First-principles data

At the r2SCAN level, tetragonal Sr₂SiO₃Cl₂ (space group I4/m, #87) shows an rms thermal displacement of Sr atoms parallel to c at 298 K of 0.118 Å, a root-mean-square displacement of strontium perpendicular to the c axis at 298 K of 0.094 Å, an rms thermal displacement of Si atoms parallel to c at 298 K of 0.081 Å, a root-mean-square displacement of silicon perpendicular to the c axis at 298 K of 0.072 Å, an rms thermal displacement of O atoms parallel to c at 298 K of 0.102 Å and a root-mean-square displacement of oxygen perpendicular to the c axis at 298 K of 0.094 Å.

At the revTPSS level, cubic ZnFe₃ (space group Pm3̄m, #221) shows a net spin moment of 1.81 μ_B/atom.

According to HSE06, the (110) surface of spinel ZnCr2S4 (space group Fd-3m) (ending in half a plane of S over half a plane of Cr, half a plane of S and ZnCrS2, from the bulk band edges) has a CBM depth below vacuum of 4.95 eV.

According to r2SCAN+rVV10, alpha-ZnCl₂ has an average second-order on-site IFC of Zn atoms of 127 N/m and an average second-order on-site IFC of Cl atoms of 92 N/m.

At the r2SCAN level, trigonal RuBi₂Ba₃O₉ (space group P3̄c1, #165) shows a Ba 5d contribution to N(E_F) in states per eV per Ba atom of 0.007, a Bi 6s contribution to N(E_F) in states per eV per Bi atom of 0.20, a Bi 6p contribution to N(E_F) in states per eV per Bi atom of 0.060, a Ru 4d contribution to N(E_F) in states per eV per Ru atom of 0.19 and an O 2p contribution to N(E_F) in states per eV per O atom of 0.13.

According to r2SCAN shifted to the HSE06 gap + SOC, tetragonal BiCaCs (space group P4/nmm, #129) has a long-wavelength refractive index of 2.66, an electronic part of the relative permittivity (ε_el) of 7.06, a RI at 589 nm of 3.43, an optical birefringence (λ → ∞) of 0.010, a birefringence at a wavelength of 589 nm of 0.035 and a photon energy hν at the 1 per micron onset of direct absorption of 1.51 eV.

According to SevenNet-l3i5 (machine-learned potential), CuSbF6 (space group R-3) has a formation energy from the elements of -2.06 eV atom⁻¹.

At the r2SCAN level, monoclinic Sn₃ZnIr₂Ba₂ (space group Cm, #8) shows a Ba 5d contribution to N(E_F) in states per eV per Ba atom of 0.40, an Ir 5d contribution to N(E_F) in states per eV per Ir atom of 0.45, a Zn 3d contribution to N(E_F) in states per eV per Zn atom of 0.013, a Sn 5s contribution to N(E_F) in states per eV per Sn atom of 0.034 and a Sn 5p contribution to N(E_F) in states per eV per Sn atom of 0.38.

According to PBE0, a substitutional oxygen impurity at the fluorine site (O_F) in cubic CaF₂ (space group Fm3̄m, #225) (remark: the host may rearrange around O_F(+1)) has a trap level E_t − E_v (+/0) of 2.58 eV.

At the r2SCAN level, orthorhombic RbCsSbF₅ (space group Cmcm, #63) shows a CBM effective mass of 1.30 m_e.

According to r2SCAN+rVV10 shifted to the HSE06 gap, monoclinic ZrCdK₂Se₄ (space group P2/m, #10) has a computed absorption threshold measured from the band-gap energy of 0.17 eV, a photon energy hν at the 10 per micron onset of direct absorption of 2.41 eV, an α_dir(589 nm) of 1.8 per μm and an ideal solar cell efficiency for a 0.5 μm thick absorber with direct absorption only of 23.4 %.

At the r2SCAN+U+rVV10 level, orthorhombic MnCuK₂Cl₅ (space group Cmc2₁, #36) shows a net spin moment of 0.00 μ_B/atom.

At the r2SCAN level, hexagonal RuMg₂Si (space group P6₃/mmc, #194) shows a resistivity–mean free path product along the worst axis of 18.1 ×10⁻¹⁶ Ω m².

At the r2SCAN + SOC level, electron carriers in tetragonal Ga₅CuS₈ (space group P4̄2m, #111) shows a thermoelectric power (TEP) at 600 K with doping of 1e+18 per cubic centimetre of -422 μV/K, a thermoelectric power (TEP) at 600 K with doping of 1e+19 per cubic centimetre of -236 μV/K and a thermoelectric power (TEP) at 600 K with doping of 1e+20 per cubic centimetre of -122 μV/K.

At the r2SCAN level, a neutral vacancy on the silicon sublattice (V_Si) (site 4 of 5) in trigonal NiCo₂HfSi₅ (space group P3m1, #156) (calculated in a cell of 36 atoms) shows an electronic density of states near the Fermi level (within about 0.4 eV) of 0.329 states/eV per atom.

At the r2SCAN level, rhombohedral PdY₃O₆ (space group R3̄, #148) shows a formation energy from the elements of -2.99 eV atom⁻¹.